DFT results

Calculations on Br5In2K3 (I4/mmm) with DFT-PBEsol (remark: without LO-TO splitting) yield a highest phonon wavenumber at q = 0 (without LO–TO splitting) of 135 cm^-1.